Simulation summary

We ran DFT (r2SCAN) on Ge3 Hf4 Si1 Ti2 (space group Cm, no. 8) and found that its average nearest-neighbor distance around Si (CN = 9) is 2.650 Å and its average nearest-neighbor distance around Ge (CN = 9) is 2.783 Å.